DFT (r2SCAN) run on tetragonal Cd2Cu3MnTi4 (P4mm) finished: unit-cell volume (10 atoms) = 152.1 Å³
AM05 run on B2 titanium aluminide (Pm-3m) finished: unit cell volume = 31.42 Å³, number of formula units Z = 1
HSE06+D3 run on InGaS2 (P3m1) finished: unit-cell volume = 194.3 Å³, number of atoms in the cell = 8
PBE+U run on orthorhombic CrCu2MgF7 (Imma) finished: unit-cell volume = 578.2 Å³, number of atoms in the cell = 44
PET-OMat-S (machine-learned potential) run on trigonal Zn3CdMg2O6 (P31m) finished: conventional cell volume (12 atoms) = 156.1 Å³
DFT (PBEsol) run on tetragonal Al2PtNb (P4/mmm) finished: unit-cell volume (4 atoms) = 61.33 Å³
DFT (PBE) run on orthorhombic NbVO5 (Pmc21) finished: volume of the conventional unit cell = 225.0 Å³, number of formula units Z = 2
DFT (r2SCAN) run on orthorhombic PtNbGe (Pnma) finished: conventional cell volume = 192.4 Å³, number of formula units Z = 4
DFT (PBEsol) run on CuPt-ordered AlGaAs2 finished: unit cell volume (hexagonal axes) = 276.0 Å³, number of formula units Z = 3
GFN1-xTB (tight binding) run on orthorhombic In4N3As (Pmm2) finished: unit-cell volume (Z = 1) = 152.9 Å³, volume per atom = 19.11 Å³
DFT (r2SCAN) run on Sr4As2ClBr (P2/m) finished: cell volume (8 atoms) = 258.5 Å³
SevenNet-l3i5 (machine-learned potential) run on cubic Pd3SmB (Pm-3m) finished: unit cell volume (Z = 1) = 82.90 Å³, volume per atom = 16.58 Å³
EAM (force field) run on trigonal Al3CuNi (P3m1) finished: unit cell volume (Z = 1) = 79.30 Å³, volume per atom = 15.86 Å³
DFT (r2SCAN) run on orthorhombic PtGe4 (Ccce) finished: volume of the conventional unit cell = 355.8 Å³, number of formula units Z = 4
DFT (r2SCAN) run on tetragonal Ga3Cu3SiSe8 (P-4) finished: unit cell volume = 336.6 Å³, number of atoms in the cell = 15
DFT (r2SCAN) run on tetragonal CoTa2 (I4/mcm) finished: cell volume V (12 atoms) = 183.5 Å³
MACE-MPA-0 (machine-learned potential) run on monoclinic Sn8Au4PdNi (C2/m) finished: unit cell volume (Z = 2) = 652.9 Å³
DFT (PBEsol) run on rhombohedral AlFeBi2O6 (R3) (remark: not the ground state) finished: cell volume V (hexagonal axes, Z = 3) = 351.8 Å³, volume per atom = 11.73 Å³
DFT (r2SCAN) run on orthorhombic CaNaP (Amm2) finished: unit cell volume = 423.2 Å³, number of atoms in the cell = 18, volume per atom = 23.51 Å³
HSE06+D3 run on orthorhombic PO2 (Pnma) finished: unit cell volume = 287.5 Å³, number of atoms in the cell = 24
r2SCAN+rVV10 run on tetragonal YbLaAsTe (P4/mmm) finished: unit cell volume = 119.6 Å³, number of formula units Z = 1
r2SCAN+rVV10 run on trigonal Nb4Ti3Ba8O24 (P3m1) finished: unit cell volume = 543.3 Å³, number of atoms in the cell = 39, volume per atom = 13.93 Å³
DFT (r2SCAN) run on tetragonal Re4Ge7 (P-4c2) finished: unit cell volume (44 atoms) = 670.6 Å³, volume per atom = 15.24 Å³
EAM (force field) run on orthorhombic Al3W (Fmmm) finished: conventional cell volume (Z = 4) = 269.0 Å³
SevenNet-l3i5 (machine-learned potential) run on orthorhombic CuCoRu2 (Pmmm) finished: unit cell volume (Z = 1) = 50.46 Å³
DFT (r2SCAN) run on monoclinic Ti4As4TeSe3 (C2) finished: cell volume = 446.7 Å³, number of formula units Z = 2
rigid-ion Morse (force field) run on low quartz (silica) finished: volume of the unit cell = 114.1 Å³, number of formula units Z = 3
r2SCAN+U run on cubic manganese gallate (Fd-3m) finished: conventional cell volume = 604.2 Å³, number of formula units Z = 8, volume per atom = 10.79 Å³
DFT (r2SCAN) run on cubic IrNiSi (F-43m) finished: volume of the unit cell = 161.2 Å³, number of atoms in the cell = 12, volume per atom = 13.43 Å³
DFT (PBE) run on rhombohedral CdBaF2Cl2 (R-3m) finished: unit-cell volume (hexagonal axes, 18 atoms) = 464.2 Å³
PET-OMAD-S (machine-learned potential) run on rutile tellurium dioxide finished: unit cell volume = 88.40 Å³, number of atoms in the cell = 6, volume per atom = 14.73 Å³
r2SCAN+U+rVV10 run on tetragonal TaCr2O6 (P42/mnm) finished: volume of the unit cell = 185.4 Å³, number of atoms in the cell = 18, volume per atom = 10.30 Å³